C40H24CuN6O6 (space group P-1) / r2SCAN+rVV10 / mean Bader effective charge QB of N: -0.60 e / mean Bader effective charge QB of H: 0.11 e / mean Bader effective charge QB of Cu: 1.15 e / mean Bader effective charge QB of C: 0.08 e / mean Bader effective charge QB of O: -0.59 e
Ag3Al5 (space group Cm) / DFT-r2SCAN / mean Bader effective charge QB of Ag: -0.63 e / mean Bader effective charge QB of Al: 0.38 e